ScRe<sub>2</sub>O<sub>6</sub> (No. 14) | DFT-r2SCAN | net moment: 0.00 μB per atom
Cs<sub>7</sub>Sn<sub>2</sub>Cl<sub>11</sub> (No. 25) | r2SCAN+rVV10 | volume: 32.4 Å³ per atom